Calculated properties

| formula | space group | functional | remark | LiSr4B3N6–LiBa4B3N6 mixing energy (Im-3m endmembers as reference) [meV atom⁻¹] |
|---|---|---|---|---|
| LiBa2Sr2B3N6 | Fmmm | HSE | doubtful: the cell and its end members may not have kept one structure | -0.621 |